Simulation summary

With PBE0, we obtain for zirconium substituting for yttrium next to germanium substituting for yttrium in cubic yttrium sesquioxide a (+2/0) level relative to the valence band maximum of 3.69 eV, a (0/−1) level relative to the valence band maximum of 5.21 eV and a (−1/−2) level relative to the valence band maximum of 5.47 eV.
Calculations on Cu₁₂Sb₃AsS₁₆ [Amm2] with HSE06 yield a computed band gap of 0.9 eV.
Calculations on HfMnO₃ [R-3] with r2SCAN+U and HSE06 yield a high-frequency relative permittivity of 4.05, a phonon contribution to the static permittivity of 12.5, a refraction index of 2.01, a birefringence δ of 0.088, a reflectance in the transparent region below the gap of 0.113 and an αel of 7.34 Å³ per formula unit.
With PBEsol, we obtain for UKF₆(11-20) [R-3] (thickness t = 11.5 Å) a valence band maximum below the vacuum level of 6.0 eV.
Calculations on Ga₃In₂La₃O₁₂ [Ia-3d] with r2SCAN yield a density-of-states mass of conduction electrons of 0.35 m0, a Nc at 300 K of 5.2e+18 per cm³, an E_CB2 − E_CB1 of 1.25 eV, a hole effective mass mp* of 7.6 m0, a hole DOS effective mass of 6.0 m0 and an effective density of states for holes at T = 300 K of 3.7e+20 per cm³.
Calculations on Sn₂AlInBa₃ [Imm2] with r2SCAN yield a ratio of absorption cross-section to particle volume for a small sphere suspended in water at wavelengths of 400 to 700 nm of 14 μm²/μm³ and a ratio of absorption cross-section to particle volume for a small sphere suspended in water at wavelengths of 700 to 1350 nm of 4.3 μm²/μm³.
With r2SCAN, we obtain for BiZnPd₅ [P4/mmm] a N(E) within ~0.4 eV of EF of 0.511 states/eV per atom.
Calculations on Sn₇Pd₂Ba₃ [Cmmm] with r2SCAN yield a λ at the reflectance dip of 440 nm and a reflectance R(λ_dip) of 49 %.
With r2SCAN, we obtain for ZnRu₄Sc₅ [P4/mmm] an elastic tensor component C11 of 235 GPa, an elastic tensor component C12 of 82.4 GPa, an elastic tensor component C13 of 83.2 GPa, an elastic tensor component C33 of 181 GPa, an elastic tensor component C44 of 44.6 GPa and an elastic tensor component C66 of 48.0 GPa.
Calculations on Zn₅Ni₄ [I4/mmm] with r2SCAN yield a per-atom electron population of the occupied Ni(3d) states of 9.0, a normalized first moment of the occupied Ni 3d projected density of states about EF of -1.80 eV, a per-atom electron population of the occupied Zn(3d) states of 10 and a normalized first moment of the occupied Zn 3d projected density of states about EF of -7.81 eV.
Calculations on amorphous Hf57Si27Al11Zr5 oxide with r2SCAN (remark: a learned potential made the glass) yield an ε(0) of 11.774.
Calculations on NiMg₃Sb [Pbam] with r2SCAN+rVV10 yield a net magnetic moment μ of 0.0 μ_B/atom.